Computed values

| Compound | Space group | Case | Theory | Energy separation of unfilled surface states below the conduction-band bottom [eV] | Direction-averaged surface stress (tensile positive) [N/m] |
|---|---|---|---|---|---|
| Ag2SiO3(011) surface | P212121, No. 19 | terminated by Ag over a half layer of Ag and O | r²SCAN | 0.31 | -0.1 |
| orthorhombic Ca2Si | Pnma | (001) surface, ending in Ca over Si | r²SCAN | 0.12 | -0.2 |
| Y2IrO6(011) surface | P21/c, No. 14 | terminated by O over Y, O and O | r²SCAN | 0.17 | -0.3 |
| Ba3NF3 | P21/m | (10-1) surface, ending in F over F and Ba | r²SCAN | 0.47 | -0.2 |